We ran r2SCAN+U on MgO6Ti2V [R3] (at T = 300 K) and found that its frequency at 50% cumulative lattice thermal conductivity for 100 nm grains is 133 1/cm and its frequency at 90% cumulative lattice thermal conductivity for 100 nm grains is 257 1/cm.

We ran r2SCAN on CuMnAsS4 [Imma] (at 300 K) and found that its frequency at 50% cumulative lattice thermal conductivity for 100 nm grains is 59 1/cm and its frequency at 90% cumulative lattice thermal conductivity for 100 nm grains is 172 1/cm.

When Cr2S2IBr [Pmm2] (at 600 K) is calculated with r2SCAN+rVV10, the frequency at 50% cumulative lattice thermal conductivity for 100 nm grains is 90 1/cm and the frequency at 90% cumulative lattice thermal conductivity for 100 nm grains is 229 1/cm.

We ran r2SCAN on Cu2S3SeSnZn [P1] (at T = 300 K) and found that its frequency at 50% cumulative lattice thermal conductivity for 100 nm grains is 48 1/cm and its frequency at 90% cumulative lattice thermal conductivity for 100 nm grains is 90 1/cm.

When Cr4MgSe8 [F-43m] (at T = 600 K) is calculated with r2SCAN, the frequency at 50% cumulative lattice thermal conductivity for 100 nm grains is 41 1/cm and the frequency at 90% cumulative lattice thermal conductivity for 100 nm grains is 100 1/cm.

When CaMn8S16 [P-3m1] (at 600 K) is calculated with r2SCAN+rVV10, the frequency at 50% cumulative lattice thermal conductivity for 100 nm grains is 83 1/cm and the frequency at 90% cumulative lattice thermal conductivity for 100 nm grains is 171 1/cm.

We ran r2SCAN+rVV10 on Al4P6S18 [C2] (at T = 600 K) and found that its frequency at 50% cumulative lattice thermal conductivity for 100 nm grains is 56 1/cm and its frequency at 90% cumulative lattice thermal conductivity for 100 nm grains is 94 1/cm.

When I-Cu2MoS4 [I-42m] (at 300 K) is calculated with r2SCAN+rVV10, the frequency at 50% cumulative lattice thermal conductivity for 100 nm grains is 66 1/cm and the frequency at 90% cumulative lattice thermal conductivity for 100 nm grains is 134 1/cm.

When CoLaNaO6W [P21] (at T = 600 K) is calculated with r2SCAN+U, the frequency at 50% cumulative lattice thermal conductivity for 100 nm grains is 57 1/cm and the frequency at 90% cumulative lattice thermal conductivity for 100 nm grains is 360 1/cm.

We ran r2SCAN on P2S8Zn3 [P-4n2] (at T = 300 K) and found that its frequency at 50% cumulative lattice thermal conductivity for 100 nm grains is 48 1/cm and its frequency at 90% cumulative lattice thermal conductivity for 100 nm grains is 79 1/cm.

When layered antiperovskite I2Na4O (at T = 300 K) is calculated with r2SCAN, the frequency at 50% cumulative lattice thermal conductivity for 100 nm grains is 45 1/cm and the frequency at 90% cumulative lattice thermal conductivity for 100 nm grains is 203 1/cm.

We ran r2SCAN on Ag2F8Mg3 [C2/m] (at T = 300 K) and found that its frequency at 50% cumulative lattice thermal conductivity for 100 nm grains is 59 1/cm and its frequency at 90% cumulative lattice thermal conductivity for 100 nm grains is 315 1/cm.